compound; space group; theory; remark; net magnetic moment [μB per formula unit]
TiSnSi2Se6; R3; r2SCANh; -; 0.00
hafnium vanadium niobium oxide Hf2VNbO8; Pmm2, no. 25; PBE+U; another spin order may be lower; 1.99
Al5Co2MnNi2 intermetallic; P4/mmm, no. 123; PBE; another spin order may be lower; 1.64
ScI3Cl2; C2/c, no. 15; r2SCAN+rVV10; -; 0.00
tetragonal EuVO4; I41/amd, no. 141; r²SCAN; in its own antiferromagnetic order; 0.00
Li3MnAgBi2 intermetallic; I212121, no. 24; r2SCAN+rVV10; -; 0.00
Dy2CuAu intermetallic; Fm-3m, no. 225; r²SCAN; another spin order may be lower; 9.70
hafnium molybdenum silicide HfMoSi; Pnma, no. 62; r²SCAN; -; 0.00
TiNb12Se25; Pm; r2SCAN+rVV10; the magnetic order is undecided; 6.37
BaMg4SnSb2; R-3m; HSE06; -; 0.00
CrNbCN; P4/mmm; TPSS; -; 0.00
hafnium zirconium carbide Hf3ZrC2; R-3m, no. 166; r²SCAN; -; 0.00